Computed values

Hf$_2$NiRu [P4/mmm, #123] was studied in r²SCAN, where its states at the Fermi level per eV per atom of its element (Hf 5d) equals 0.54, its states at the Fermi level per eV per atom of its element (Ni 3d) equals 0.61 and its states at the Fermi level per eV per atom of its element (Ru 4d) equals 0.20.
Ti$_3$V$_2$Ga$_3$ [Immm, #71] was studied in r²SCAN, where its states at the Fermi level per eV per atom of its element (Ti 3d) equals 0.72, its states at the Fermi level per eV per atom of its element (V 3d) equals 0.68, its states at the Fermi level per eV per atom of its element (Ga 4s) equals 0.008 and its states at the Fermi level per eV per atom of its element (Ga 4p) equals 0.11.
Within r2SCAN+rVV10, Rb3Ce2MgS6 [C2/m] is found to have a states at the Fermi level per eV per atom of its element (Ce 5d) of 0.006, a states at the Fermi level per eV per atom of its element (Ce 4f) of 5.24 and a states at the Fermi level per eV per atom of its element (S 3p) of 0.003.
pyrochlore Cd$_2$Re$_2$O$_7$ was studied in r²SCAN, where its states at the Fermi level per eV per atom of its element (Cd 4d) equals 0.005, its states at the Fermi level per eV per atom of its element (Re 5d) equals 0.72 and its states at the Fermi level per eV per atom of its element (O 2p) equals 0.13.
Within r²SCAN, Ba$_3$Ir$_4$Sn$_{16}$ [I4/mmm, #139] is found to have a states at the Fermi level per eV per atom of its element (Ba 5d) of 0.32, a states at the Fermi level per eV per atom of its element (Ir 5d) of 0.47, a states at the Fermi level per eV per atom of its element (Sn 5s) of 0.065 and a states at the Fermi level per eV per atom of its element (Sn 5p) of 0.43.
Y6MnSn2 [P-62m] was studied in r²SCAN, where its states at the Fermi level per eV per atom of its element (Y 4d) equals 0.65, its states at the Fermi level per eV per atom of its element (Mn 3d) equals 0.56, its states at the Fermi level per eV per atom of its element (Sn 5s) equals 0.008 and its states at the Fermi level per eV per atom of its element (Sn 5p) equals 0.19.
Fe2RhO6 [P42/mnm] was studied in r2SCAN+U, where its states at the Fermi level per eV per atom of its element (Fe 3d) equals 0.12, its states at the Fermi level per eV per atom of its element (Rh 4d) equals 0.36 and its states at the Fermi level per eV per atom of its element (O 2p) equals 0.18.
Within r²SCAN, Sr$_2$MgRh$_4$As$_3$ [P-4m2, #115] is found to have a states at the Fermi level per eV per atom of its element (Sr 4d) of 0.44, a states at the Fermi level per eV per atom of its element (Rh 4d) of 0.68, a states at the Fermi level per eV per atom of its element (As 4s) of 0.026 and a states at the Fermi level per eV per atom of its element (As 4p) of 0.57.
MgPd$_4$In [Cmmm, #65] was studied in r²SCAN, where its states at the Fermi level per eV per atom of its element (Pd 4d) equals 0.25, its states at the Fermi level per eV per atom of its element (In 5s) equals 0.088 and its states at the Fermi level per eV per atom of its element (In 5p) equals 0.45.
Within r²SCAN, V$_4$Cr$_3$ [Cm, #8] is found to have a states at the Fermi level per eV per atom of its element (V 3d) of 1.12 and a states at the Fermi level per eV per atom of its element (Cr 3d) of 0.62.
Mn2RuGe [F-43m] was studied in r²SCAN, where its states at the Fermi level per eV per atom of its element (Mn 3d) equals 0.63, its states at the Fermi level per eV per atom of its element (Ru 4d) equals 0.73, its states at the Fermi level per eV per atom of its element (Ge 4s) equals 0.034 and its states at the Fermi level per eV per atom of its element (Ge 4p) equals 0.34.
UTcNi$_2$ [P4/mmm, #123] was studied in r²SCAN, where its states at the Fermi level per eV per atom of its element (U 6d) equals 0.25, its states at the Fermi level per eV per atom of its element (U 5f) equals 0.93, its states at the Fermi level per eV per atom of its element (Tc 4d) equals 0.71 and its states at the Fermi level per eV per atom of its element (Ni 3d) equals 0.71.
Within r²SCAN, La2Rh2Al [Immm] is found to have a states at the Fermi level per eV per atom of its element (La 5d) of 0.66, a states at the Fermi level per eV per atom of its element (La 4f) of 0.086, a states at the Fermi level per eV per atom of its element (Rh 4d) of 0.39 and a states at the Fermi level per eV per atom of its element (Al 3p) of 0.68.
Ba$_3$CaGa$_4$ [C2/m, #12] was studied in r²SCAN, where its states at the Fermi level per eV per atom of its element (Ba 5d) equals 0.79, its states at the Fermi level per eV per atom of its element (Ca 3d) equals 0.52, its states at the Fermi level per eV per atom of its element (Ga 4s) equals 0.020 and its states at the Fermi level per eV per atom of its element (Ga 4p) equals 0.83.
Within r²SCAN, ScPdZn [Cmcm] is found to have a states at the Fermi level per eV per atom of its element (Sc 3d) of 0.87, a states at the Fermi level per eV per atom of its element (Pd 4d) of 0.11 and a states at the Fermi level per eV per atom of its element (Zn 3d) of 0.009.
Pd4Sn [Fdd2] was studied in r²SCAN, where its states at the Fermi level per eV per atom of its element (Pd 4d) equals 0.37, its states at the Fermi level per eV per atom of its element (Sn 5s) equals 0.10 and its states at the Fermi level per eV per atom of its element (Sn 5p) equals 0.36.
Within r²SCAN, HfFe$_2$Si$_2$ [I4/mmm, #139] is found to have a states at the Fermi level per eV per atom of its element (Hf 5d) of 0.28, a states at the Fermi level per eV per atom of its element (Fe 3d) of 0.37 and a states at the Fermi level per eV per atom of its element (Si 3p) of 0.085.
ZrTaAs [Pnma, #62] was studied in r²SCAN, where its states at the Fermi level per eV per atom of its element (Zr 4d) equals 0.65, its states at the Fermi level per eV per atom of its element (Ta 5d) equals 0.51, its states at the Fermi level per eV per atom of its element (As 4s) equals 0.013 and its states at the Fermi level per eV per atom of its element (As 4p) equals 0.081.
Within r²SCAN, ScTi$_3$Co$_4$ [P4/mmm, #123] is found to have a states at the Fermi level per eV per atom of its element (Sc 3d) of 0.31, a states at the Fermi level per eV per atom of its element (Ti 3d) of 0.62 and a states at the Fermi level per eV per atom of its element (Co 3d) of 0.17.
La$_7$Co$_2$Sn$_3$ [Cmmm, #65] was studied in r²SCAN, where its states at the Fermi level per eV per atom of its element (La 5d) equals 0.42, its states at the Fermi level per eV per atom of its element (La 4f) equals 0.072, its states at the Fermi level per eV per atom of its element (Co 3d) equals 0.20, its states at the Fermi level per eV per atom of its element (Sn 5s) equals 0.008 and its states at the Fermi level per eV per atom of its element (Sn 5p) equals 0.26.
Within r²SCAN, La$_2$Co$_{15}$Cu$_2$ [R-3m, #166] is found to have a states at the Fermi level per eV per atom of its element (La 5d) of 0.44, a states at the Fermi level per eV per atom of its element (La 4f) of 0.081, a states at the Fermi level per eV per atom of its element (Co 3d) of 0.71 and a states at the Fermi level per eV per atom of its element (Cu 3d) of 0.077.
ScIr$_2$B$_2$ [I4/mmm, #139] was studied in r²SCAN, where its states at the Fermi level per eV per atom of its element (Sc 3d) equals 0.63, its states at the Fermi level per eV per atom of its element (Ir 5d) equals 0.27 and its states at the Fermi level per eV per atom of its element (B 2p) equals 0.16.
Within r²SCAN, Ir$_4$Si$_5$ [P2$_1$/m, #11] is found to have a states at the Fermi level per eV per atom of its element (Ir 5d) of 0.15 and a states at the Fermi level per eV per atom of its element (Si 3p) of 0.092.
La$_6$PtBi$_2$ [P-62m, #189] was studied in r2SCAN+rVV10, where its states at the Fermi level per eV per atom of its element (La 5d) equals 0.78, its states at the Fermi level per eV per atom of its element (La 4f) equals 0.076, its states at the Fermi level per eV per atom of its element (Pt 5d) equals 0.11, its states at the Fermi level per eV per atom of its element (Bi 6s) equals 0.013 and its states at the Fermi level per eV per atom of its element (Bi 6p) equals 0.11.
Nb$_2$Pd$_9$Ga [P4/mmm, #123] was studied in r²SCAN, where its states at the Fermi level per eV per atom of its element (Nb 4d) equals 2.41, its states at the Fermi level per eV per atom of its element (Pd 4d) equals 0.30, its states at the Fermi level per eV per atom of its element (Ga 4s) equals 0.026 and its states at the Fermi level per eV per atom of its element (Ga 4p) equals 0.76.
Within r²SCAN, ScCu$_2$Zn$_2$ [P2$_1$/m, #11] is found to have a states at the Fermi level per eV per atom of its element (Sc 3d) of 0.73, a states at the Fermi level per eV per atom of its element (Cu 3d) of 0.065 and a states at the Fermi level per eV per atom of its element (Zn 3d) of 0.006.
Within r2SCAN+rVV10, Ba$_4$SbP$_2$ [I-42d, #122] is found to have a states at the Fermi level per eV per atom of its element (Ba 5d) of 0.31, a states at the Fermi level per eV per atom of its element (Sb 5s) of 0.010, a states at the Fermi level per eV per atom of its element (Sb 5p) of 2.18 and a states at the Fermi level per eV per atom of its element (P 3p) of 1.62.
CaZnBi$_2$ [I4/mmm, #139] was studied in r2SCAN+rVV10, where its states at the Fermi level per eV per atom of its element (Ca 3d) equals 0.15, its states at the Fermi level per eV per atom of its element (Zn 3d) equals 0.002, its states at the Fermi level per eV per atom of its element (Bi 6s) equals 0.010 and its states at the Fermi level per eV per atom of its element (Bi 6p) equals 0.21.
Within r²SCAN, double perovskite Sr$_2$GdIrO$_6$ is found to have a states at the Fermi level per eV per atom of its element (Sr 4d) of 0.045, a states at the Fermi level per eV per atom of its element (Gd 5d) of 0.10, a states at the Fermi level per eV per atom of its element (Gd 4f) of 0.025, a states at the Fermi level per eV per atom of its element (Ir 5d) of 1.71 and a states at the Fermi level per eV per atom of its element (O 2p) of 0.18.
CaZn$_2$Al$_3$ [P6/mmm, #191] was studied in r²SCAN, where its states at the Fermi level per eV per atom of its element (Ca 3d) equals 0.40, its states at the Fermi level per eV per atom of its element (Zn 3d) equals 0.016 and its states at the Fermi level per eV per atom of its element (Al 3p) equals 0.32.
Sc$_8$PtCu$_2$ [C2/m, #12] was studied in r²SCAN, where its states at the Fermi level per eV per atom of its element (Sc 3d) equals 0.55, its states at the Fermi level per eV per atom of its element (Pt 5d) equals 0.16 and its states at the Fermi level per eV per atom of its element (Cu 3d) equals 0.053.
Within r²SCAN, CoRh$_6$Pt$_2$ [C2/m, #12] is found to have a states at the Fermi level per eV per atom of its element (Co 3d) of 1.06, a states at the Fermi level per eV per atom of its element (Rh 4d) of 1.23 and a states at the Fermi level per eV per atom of its element (Pt 5d) of 0.94.